Computed values

r2SCAN meta-GGA run on La6RhO12 [R-3] finished: CV,m at 50 K = 80 J/(mol K), CV,m at 100 K = 194 J/(mol K), CV,m at 200 K = 336 J/(mol K), CV,m at 298 K = 399 J/(mol K), CV,m at 600 K = 452 J/(mol K), CV,m at 1000 K = 466 J/(mol K)
r2SCAN+U run on VTiY2O6 [P2_1/c, No. 14] finished: CV,m at 50 K = 23 J/(mol K), CV,m at 100 K = 72 J/(mol K), CV,m at 200 K = 153 J/(mol K), CV,m at 298 K = 195 J/(mol K), CV,m at 600 K = 233 J/(mol K), CV,m at 1000 K = 243 J/(mol K)
r2SCAN+rVV10 run on Th4GeTe4 [C2/m, No. 12] finished: convex hull distance ΔE_hull = 4 meV per atom, cohesive energy = 5.69 eV/atom, density of states at the Fermi energy = 0.43 per eV per atom, bare Sommerfeld coefficient = 9.00 mJ/(mol K²), density = 8.43 g cm⁻³, formation energy per atom including spin-orbit coupling = -1.302 eV/atom
r2SCAN+U run on NiV2O10P2 [P2_1/c, No. 14] finished: CV,m at 50 K = 24 J/(mol K), CV,m at 100 K = 87 J/(mol K), CV,m at 200 K = 188 J/(mol K), CV,m at 298 K = 246 J/(mol K), CV,m at 600 K = 326 J/(mol K), CV,m at 1000 K = 354 J/(mol K)